CoGe2 in Cmce, [001]–[100] shear strain: +5.4%
functional: PBEsol
lowest optical phonon at the zone centre (negative if imaginary): 107.0 cm⁻¹

HfNbInC in P-3m1
functional: MACE-MPA-0 (machine-learned potential)
lowest optical phonon at the zone centre (negative if imaginary): 55.14 cm⁻¹

ScCu4Cd in F-43m
functional: r2SCAN
lowest optical phonon at the zone centre (negative if imaginary): 115.0 cm⁻¹

CrPtS2 in R-3m
functional: PBEsol
lowest optical phonon at the zone centre (negative if imaginary): 100.2 cm⁻¹

Ti2WIn in P4/mmm, +2% [110] uniaxial strain
functional: PET-OMat-S (machine-learned potential)
lowest optical phonon at the zone centre (negative if imaginary): 110.7 cm⁻¹

C2F6S in P21/m, at p = 3 GPa
functional: PET-MAD-S 1.6+D3(BJ) (machine-learned potential)
lowest optical phonon at the zone centre (negative if imaginary): -43.14 cm⁻¹

Nb2VRh in P4/mmm, +1.5% (001) biaxial strain
functional: r2SCAN
lowest optical phonon at the zone centre (negative if imaginary): 114.2 cm⁻¹

RbK2InCl4 in P2/m, +1.5% equibiaxial strain in (001), other strain components zero
functional: r2SCAN
lowest optical phonon at the zone centre (negative if imaginary): 10.14 cm⁻¹
mean electronic relative permittivity: 2.684
long-wavelength refractive index (mean over directions): 1.638